## CdInGaSe₄ in I4̄, No. 82
r2SCAN results
volume of the unit cell: 384.3 Å³
number of atoms in the cell: 14

## CSi₃ in P3m1, No. 156
MACE-MPA-0 (machine-learned potential) results
volume of the unit cell: 116.8 Å³
number of formula units Z: 2